r2SCAN gives a neutral Sr vacancy in SrCu2O2 (I41/amd) (Sr-rich) a formation energy of the unrelaxed defect of 6.76 eV and a ΔM$_{tot}$ of 1.9 Bohr magnetons.